When the V$_2$Ga$_5$/aluminum nitride (000$\bar{1}$) contact is calculated with r2SCAN, the interface energy is 1.93 J/m².
When the C$_{49}$-TiSi$_2$/gallium antimonide (110) contact is calculated with r2SCAN, the interface energy is 0.83 J/m².
When the zirconium digermanide/aluminum nitride (10$\bar{1}$0) contact is calculated with r2SCAN, the interface energy is 2.20 J/m².
When the ZrNi$_2$Si$_2$/β-Ga$_2$O$_3$(100) contact is calculated with r2SCAN, the interface energy is -0.03 J/m².
When the gold/Cd$_2$SeTe(110) contact is calculated with r2SCAN, the interface energy is 0.66 J/m².
When the La$_2$Ni$_3$/indium phosphide (110) contact is calculated with r2SCAN, the interface energy is -1.59 J/m².
We ran r2SCAN on TaC on InGaP2(001) and found that its interface energy is 0.990 J/m².
When the tungsten diboride/InAlP$_2$(110) contact is calculated with r2SCAN, the interface energy is 1.69 J/m².
We ran r2SCAN on the dinickel silicide/InAlAs$_2$(110) contact and found that its interface energy is 1.47 J/m².
When the Pt$_2$Ga$_3$/3C-SiC(001) contact is calculated with r2SCAN, the interface energy is 0.69 J/m².
We ran r2SCAN on the tungsten digermanide/germanium(001) contact and found that its interface energy is 1.14 J/m².
When the Nb$_3$Ga/N-terminated diamond(001) contact is calculated with r2SCAN, the interface energy is 2.25 J/m².
We ran r2SCAN on the Ti$_5$Ge$_3$/AlGaN$_2$(000$\bar{1}$) contact and found that its interface energy is 0.19 J/m².
We ran r2SCAN on the Pt$_7$Cu/Ga$_2$AsP(110) contact and found that its interface energy is -0.15 J/m².
We ran r2SCAN on Ti2N on Ge(110) and found that its interface energy is 1.50 J/m².
We ran r2SCAN on the zirconium digermanide/indium arsenide (001) contact and found that its interface energy is 0.0519 J/m².